{"formula": "cubic ScPt (111)/trigonal Sm2O2S (0001)", "xc": "r2SCAN+rVV10", "remark": "this method failed a lab check: work of separation", "work of separation [J/m²]": 1.60}